First-principles data

HfLi2O3 (C2/m, #12)
functional: r2SCAN+D3(BJ)-ATM
unit cell volume (Z = 4): 240.2 Å³

Al5Co4Ru (P4/mmm, #123)
functional: HSE
unit cell volume: 115.7 Å³
number of formula units Z: 1

BGe2MoV5 (Amm2, #38)
functional: r²SCAN
conventional cell volume (Z = 2): 234.7 Å³

C7H5As (Pc, #7)
functional: r2SCAN+D3(BJ)
volume of the unit cell (26 atoms): 319.5 Å³